Computed values

According to r2SCAN, CoRh (P4/mmm) (remark: metallic, and in good metals electrons carry most of the heat) has a bulk over shear modulus of 2.36, a longitudinal sound speed of 5.77 km/s, a transverse sound speed of 3.00 km/s, a mean sound speed of 3.36 km/s, a Debye temperature of 428 K and a minimum lattice thermal conductivity of 1.2 W/(m K).
At the r2SCAN+rVV10 level, ordered In0.5Al0.5S (C2/c) shows a bulk over shear modulus of 1.98, a longitudinal sound speed of 3.55 km/s, a transverse sound speed of 1.95 km/s, a mean sound speed of 2.18 km/s, a Debye temperature of 225 K and a minimum lattice thermal conductivity of 0.50 W/(m K).
At the r2SCAN level, Sr3Cu4Ga2 (C2/m) (remark: metallic, and in good metals electrons carry most of the heat) shows a bulk over shear modulus of 2.10, a longitudinal sound speed of 3.85 km/s, a transverse sound speed of 2.08 km/s, a mean sound speed of 2.32 km/s, a Debye temperature of 246 K and a minimum lattice thermal conductivity of 0.57 W/(m K).
According to r2SCAN, Sc2Co3Ga (R-3m) (remark: metallic, and in good metals electrons carry most of the heat) has a bulk over shear modulus of 2.05, a longitudinal sound speed of 5.66 km/s, a transverse sound speed of 3.08 km/s, a mean sound speed of 3.43 km/s, a Debye temperature of 419 K and a minimum lattice thermal conductivity of 1.1 W/(m K).
According to r2SCAN, Ga2SnO4 (Ama2) has a bulk over shear modulus of 2.51, a longitudinal sound speed of 4.25 km/s, a transverse sound speed of 2.17 km/s, a mean sound speed of 2.43 km/s, a Debye temperature of 294 K and a minimum lattice thermal conductivity of 0.79 W/(m K).
At the r2SCAN level, PdZn3 (I4/mmm) (remark: metallic, and in good metals electrons carry most of the heat) shows a bulk over shear modulus of 3.39, a longitudinal sound speed of 4.51 km/s, a transverse sound speed of 2.07 km/s, a mean sound speed of 2.34 km/s, a Debye temperature of 290 K and a minimum lattice thermal conductivity of 0.83 W/(m K).
According to r2SCAN, SrAg2GeSe2S2 (C2) has a bulk over shear modulus of 2.71, a longitudinal sound speed of 3.55 km/s, a transverse sound speed of 1.76 km/s, a mean sound speed of 1.98 km/s, a Debye temperature of 204 K and a minimum lattice thermal conductivity of 0.47 W/(m K).
According to r2SCAN, half-Heusler TaIrSn has a bulk over shear modulus of 2.37, a longitudinal sound speed of 4.75 km/s, a transverse sound speed of 2.47 km/s, a mean sound speed of 2.76 km/s, a Debye temperature of 304 K and a minimum lattice thermal conductivity of 0.74 W/(m K).
At the r2SCAN+rVV10 level, La3BiTe2 (Immm) (remark: metallic, and in good metals electrons carry most of the heat) shows a bulk over shear modulus of 1.99, a longitudinal sound speed of 3.71 km/s, a transverse sound speed of 2.04 km/s, a mean sound speed of 2.27 km/s, a Debye temperature of 207 K and a minimum lattice thermal conductivity of 0.41 W/(m K).
At the r2SCAN level, AgGa9Al2 (C2/m) (remark: metallic, and in good metals electrons carry most of the heat) shows a bulk over shear modulus of 3.11, a longitudinal sound speed of 3.85 km/s, a transverse sound speed of 1.83 km/s, a mean sound speed of 2.05 km/s, a Debye temperature of 234 K and a minimum lattice thermal conductivity of 0.61 W/(m K).
At the r2SCAN level, HfMnB4 (Pbam) (remark: metallic, and in good metals electrons carry most of the heat) shows a bulk over shear modulus of 1.16, a longitudinal sound speed of 7.71 km/s, a transverse sound speed of 4.88 km/s, a mean sound speed of 5.37 km/s, a Debye temperature of 775 K and a minimum lattice thermal conductivity of 2.3 W/(m K).
At the r2SCAN level, Mn4GaSe8 (F-43m) (remark: metallic, and in good metals electrons carry most of the heat) shows a bulk over shear modulus of 2.07, a longitudinal sound speed of 3.97 km/s, a transverse sound speed of 2.15 km/s, a mean sound speed of 2.40 km/s, a Debye temperature of 255 K and a minimum lattice thermal conductivity of 0.58 W/(m K).